Calculated properties

| formula | symmetry | functional | D(EF) [per eV per atom] |
|---|---|---|---|
| Fe4Rh3Pt2 | C2/m | DFT-r2SCAN | 0.57 |
| CaMg6Ga6 | Immm | DFT-r2SCAN | 0.29 |
| Y2ScCBi | P4/mmm | DFT-r2SCAN | 0.61 |
| CsK2YbCr2O8 | Cm | r2SCAN+U | 0.27 |
| Y2MgIn2 | P4/mbm | DFT-r2SCAN | 0.63 |
| Mg3Pd12Te | P4/mmm | DFT-r2SCAN | 0.91 |
| PtAuZn4 | C2/m | DFT-r2SCAN | 0.29 |
| AgZn2 | Cm | DFT-r2SCAN | 0.23 |
| La2In8Ga | P4/mmm | DFT-r2SCAN | 0.40 |
| BaAg3Te3 | P63/m | r2SCAN+rVV10 | 0.60 |
| Sc2Mn4Si5 | Ibam | DFT-r2SCAN | 0.34 |
| La2Ni2Ge2C | C2/m | DFT-r2SCAN | 0.61 |